DFT results

HSE06+BSE gives AuRhO2 (R-3m) ([1-100]–[0001] shear strain: +5.4%) an onset energy of strong light absorption (abs. coeff. 10/μm) of 2.297 eV.

r2SCAN with HSE06 band edges predicts that a S antisite on the Sb site in monoclinic sodium antimony disulfide (under the most favorable growth conditions for the defect) (remark: further charges may be stable) has a formation energy at the VBM for charge state +1 of 0.57 eV, a formation energy at the VBM for charge state 0 of 0.74 eV and a formation energy at the VBM for charge state -1 of 0.87 eV.

DFT-r2SCAN predicts that Tm6Co30P19 (P-6) has an electronic density of states at the Fermi level N(EF) of 0.33 per eV per atom.

r2SCAN+rVV10 predicts that La6IrSe3S2 (C2/m) has an average atomic basin volume of lanthanum from Bader analysis of 22.7 Å^3, an average atomic basin volume of iridium from Bader analysis of 33.7 Å^3, an average atomic basin volume of selenium from Bader analysis of 32.8 Å^3 and an average atomic basin volume of sulfur from Bader analysis of 28.5 Å^3.

r2SCAN with HSE06's shift predicts that amorphous In18.6Ga14Sn6.2O61.2 (remark: a learned potential made the glass) has an index of refraction (n) for 633 nm light of 2.037.

r2SCAN+rVV10 predicts that amorphous GeSbSe (atomic ratio Ge:Sb:Se = 5:48:47) (remark: a learned potential made the glass; this method failed its lab check; its conductivities tend to be low) has a κAF(100 K) of 0.152 W m-1 K-1, a κAF(150 K) of 0.161 W m-1 K-1, a κAF(200 K) of 0.164 W m-1 K-1, a κAF(250 K) of 0.165 W m-1 K-1, a κAF(400 K) of 0.167 W m-1 K-1 and a κAF(500 K) of 0.168 W m-1 K-1.

MACE-MPA-0 (machine-learned potential) gives Sc6CoNi3Zn2 (I4mm) (+1.6% biaxial (001) strain at constant perpendicular cell length) a lowest q = 0 optical phonon frequency ν_opt (minus sign if imaginary) of 57.81 cm-1.

r2SCAN+rVV10 predicts that SrCdPF (P4/nmm) has a total magnetic moment per atom of 0.00 μ_B/atom.